Q: What does DFT-r2SCAN give for MgAl₂Se₄ (Ima2) (C2 order)?
A: The formation energy is -1.1 eV per atom.

Q: What does r2SCAN+rVV10 give for BaAu₂SiS₄ (I222)?
A: The field gradient Vzz (Ba) is -7.94 ×10²¹ V/m², the field gradient's asymmetry (Ba) is 0.69, the quadrupole coupling size (Ba) is 45.3 MHz, the highest NQR line (Ba) is 24.4 MHz and the field gradient Vzz (Si) is -0.123 ×10²¹ V/m².

Q: What does DFT-r2SCAN give for TiMoP₂ (P-3m1)?
A: The states at the Fermi level per eV per atom of its element (Ti 3d) is 0.87, the states at the Fermi level per eV per atom of its element (Mo 4d) is 0.64 and the states at the Fermi level per eV per atom of its element (P 3p) is 0.10.

Q: What does Meep, on r2SCAN with the gap of HSE06 give for Mg₃Al₄O₉ (Cmm2)?
A: The wire-grid extinction ratio at 193 nm is 3.1 dB and the wire-grid transmittance at 193 nm is 79 %.

Task: estimate the DFT-r2SCAN result for Co₀.₇₆B₀.₂₄ metallic glass (remark: a learned potential made the glass).
Answer: harmonic heat capacity (500 K) 0.494 J/(g K) and harmonic heat capacity (600 K) 0.503 J/(g K)

Q: What does DFT-PBEsol give for CsGeO6Cl (P312)?
A: The lowest optical phonon at the zone centre (negative if imaginary) is 56.07 cm⁻¹, the mean electronic relative permittivity is 3.401 and the long-wavelength refractive index (mean over directions) is 1.844.

Q: What does r2SCAN + spin-orbit coupling give for Zr2FePt3Si4 (P-4m2)?
A: The magnetic anisotropy constant is 0.15 MJ/m³ and the magnetic anisotropy energy is 0.15 meV per magnetic atom.

Q: What does WC give for SrCaAuP (F-43m)?
A: The electron effective mass is 0.14 electron masses.

Task: estimate the PBEsol+DMFT result for TaVCo₆ (Pmm2).
Answer: largest lasting moment of a d shell in the paramagnet 0.399 μB, largest instantaneous moment of a d shell 1.904 μB and mass enhancement of the quasiparticles 1.660

Q: What does DFT-r2SCAN give for CaPtAsN (P4/nmm)?
A: The density of states within about 0.2 eV of the Fermi level is 0.437 states/eV per atom.

Task: estimate the DFT-r2SCAN result for Pd₃Au₃Al (Cmmm).
Answer: permittivity at 633 nm (ε1) -6.2 and permittivity at 633 nm (ε2) 16

Task: estimate the DFT-r2SCAN result for La₂Pt₈Ge (Amm2).
Answer: elastic constant (C11) 282 GPa, elastic constant (C12) 117 GPa, elastic constant (C13) 138 GPa, elastic constant (C22) 232 GPa, elastic constant (C23) 140 GPa and elastic constant (C33) 248 GPa

Task: estimate the DFT-r2SCAN result for Ce(TeO₃)₂ (P2₁/c).
Answer: bulk over shear modulus 1.71, longitudinal sound speed 3.75 km/s, transverse sound speed 2.15 km/s, mean sound speed 2.39 km/s, Debye temperature 285 K and minimum lattice thermal conductivity 0.72 W/(m K)

Task: estimate the r2SCAN+rVV10 with HSE06 band edges result for Cd vacancy in MgCdTeSe (R3m) (in the growth that favours it most) (remark: further charges may be stable).
Answer: formation energy with Fermi level in mid gap 0.92 eV

Task: estimate the DFT-r2SCAN result for ScCuZnIn (F-43m).
Answer: elastic constant (C11) 130 GPa, elastic constant (C12) 79.4 GPa and elastic constant (C44) 69.1 GPa

Q: What does r2SCAN+rVV10 give for Al3Sc(111) on TaC(110) (rock salt structure)?
A: The work of separation is 3.73 J/m², the work of adhesion (at most twice the metal's surface energy) is 3.00 J/m², the contact angle is 0 degrees and the spacing is 1.92 Å.

Q: What does DFT-r2SCAN give for the (110) surface plane of double perovskite Ba₂ScNbO₆ (Fm-3m) (a half-occupied layer of O termination above a half-occupied layer of O and Ba₂ScNbO₂, from the bulk band edges)?
A: The surface electron affinity is 3.2 eV.

Q: What does r2SCAN-L give for Zr₃Cu (P4/mmm)?
A: The density of states within about 0.2 eV of the Fermi level is 0.865 states/eV per atom.

Q: What does r2SCAN+rVV10 give for Ba₆Ge₂ON (P2₁/c)?
A: The field gradient Vzz (Ge) is 2.65 ×10²¹ V/m², the field gradient's asymmetry (Ge) is 0.72, the quadrupole coupling size (Ge) is 12.6 MHz, the highest NQR line (Ge) is 2.01 MHz, the field gradient Vzz (O) is -0.25 ×10²¹ V/m² and the field gradient's asymmetry (O) is 0.37.

Q: What does r2SCAN+rVV10 give for CsCeCdSe₃ (Cmcm) (at 300 K)?
A: The median speed (heat carriers along the worst direction) is 0.83 km/s and the median lifetime (heat carriers along the worst direction) is 12 ps.

Task: estimate the r2SCAN+U result for Pb2MnUO6 (C2/m).
Answer: magnetic moment 0.5 μB per atom

In the lab, unstrained ZnS (phase not stated) shows a band gap of 3.6 eV (bulk).
Task: estimate the DFT-HSE06 result for ZnS (zinc(II) sulfide) (P3m1) (+1% biaxial strain in the (10-10) plane).
Answer: calculated band gap 3.3 eV

Q: What does PBEsol+DMFT at 600 K with a fixed double counting give for Ti₇CrGa₈ (I4/mmm) (double counting: fixed, bands: pbesol, kelvin: 600)?
A: The magnetic ions' share of the states at the poorer edge of the gap by DMFT, taken as 0 if there is no gap or a wide band sets it is 0.00 %.

Task: estimate the PET-OMat-S (machine-learned potential) result for ordered Sn₀.₂Si₀.₈C (R3m).
Answer: shear modulus (Hill average) 153.8 GPa, Young's modulus (Hill average) 358.8 GPa, elastic constant C11 391.9 GPa, elastic constant C12 87.02 GPa, elastic constant C13 44.43 GPa and elastic constant C33 477.9 GPa